Sr2ZnBeF8 in I-4 | r2SCAN+rVV10 | unit cell volume 319.4 Å³ | number of formula units Z 2 | volume per atom 13.31 Å³
TlAgHgTe2 in Pmc2_1 | r2SCAN+rVV10 | unit cell volume (Z = 4) 597.2 Å³ | volume per atom 29.86 Å³